TaCuO3 [#12] by MACE-MPA-0 (machine-learned potential) => conventional cell volume 583.2 Å³, number of atoms in the cell 40
Au2Pt3Ca5 [#63] by r2SCAN => cell volume V (40 atoms) 949.6 Å³
AuRb6I5 [#12] by r2SCAN+rVV10 => unit cell volume (Z = 2) 1136 Å³, volume per atom 47.33 Å³
NiBa2B2O6 [#12] by PBE+U => unit cell volume (Z = 2) 280.9 Å³, volume per atom 12.77 Å³
Nb4CuSe8 [#12] by r2SCAN+rVV10 => volume of the conventional unit cell 533.3 Å³, number of formula units Z 2
Fe2MgO4 [#63] by r2SCAN => unit cell volume 270.5 Å³, number of atoms in the cell 28
Mo3Si5C8 [#156] by LDA => volume of the conventional unit cell 175.8 Å³, number of formula units Z 1
BiInK2IBr5 [#1] by r2SCAN => volume of the conventional unit cell 402.9 Å³, number of formula units Z 1
In4Ni2Sc3 [#174] by r2SCAN => unit cell volume 172.7 Å³, number of formula units Z 1
C7H3KN2O6 [#15] by r2SCAN+rVV10 => volume of the unit cell (Z = 4) 863.4 Å³
Ga2ZnPt2 [#127] by PBEsol => unit cell volume (10 atoms) 154.2 Å³
TaVNi6 [Cmmm] by PET-OMAD-S (machine-learned potential) => conventional cell volume 181.7 Å³, number of formula units Z 2
AlGaIn2Sb4 [#115] by PET-OMat-S+D3(BJ) (machine-learned potential) => unit cell volume 255.0 Å³, number of atoms in the cell 8, volume per atom 31.88 Å³
Sn3PbO4 [#38] by LDA => cell volume (16 atoms) 275.0 Å³, volume per atom 17.19 Å³
Sn3AgAu3 [#8] by PBEsol => cell volume 301.3 Å³, number of formula units Z 2, volume per atom 21.52 Å³
Ga2BaSe4 [#66] by r2SCAN+rVV10 => conventional cell volume (Z = 4) 801.6 Å³
LiY(BH4)4 [P-42m] by r2SCAN+rVV10 => conventional cell volume 207.9 Å³, number of atoms in the cell 22
Pt4NiU [#216] by rVV10 => unit cell volume 424.5 Å³, number of formula units Z 4
Al3Mo2Mn [#65] by HSE06 (remark: not the ground state) => cell volume 181.0 Å³, number of atoms in the cell 12
Sr2SI2 [P-3m1] by PBEsol+D3(BJ) => cell volume V (Z = 1) 170.8 Å³, volume per atom 34.15 Å³
SnC [P63mc] by WC => volume of the conventional unit cell 127.0 Å³, number of formula units Z 4
hexagonal close-packed Na by PET-OMAD-S (machine-learned potential) => cell volume (2 atoms) 72.85 Å³, volume per atom 36.42 Å³
Tl2MnVF6 [Fm-3m] by r2SCAN+U => unit cell volume 600.0 Å³, number of formula units Z 4
AuLiH2 [#166] by r2SCAN => unit-cell volume (hexagonal axes) 127.2 Å³, number of atoms in the cell 12
Ga6InSb3As4 [#160] by PBEsol => unit cell volume (hexagonal axes, 42 atoms) 1093 Å³
PtCo2RuSi8 [#47] by MACE-MPA-0 (machine-learned potential) => unit cell volume 171.0 Å³, number of formula units Z 1
Ta2SiGe [#47] by PET-OMAD-S (machine-learned potential) => unit cell volume 63.79 Å³, number of formula units Z 1
In4GeSb2Te [I-42m] by SG4 => unit cell volume 533.7 Å³, number of atoms in the cell 16, volume per atom 33.35 Å³
LiTbS2 [R-3m] by r2SCAN+rVV10 => conventional cell volume (hexagonal axes) 243.2 Å³, number of atoms in the cell 12
alpha-SnS [Pnma] by PBE => unit-cell volume 205.7 Å³, number of atoms in the cell 8
GaInS3 [#161] by PBE+D3(BJ) => volume of the unit cell (hexagonal axes) 601.3 Å³, number of formula units Z 6
La [#229] by vdW-DF2 => conventional cell volume 82.80 Å³, number of atoms in the cell 2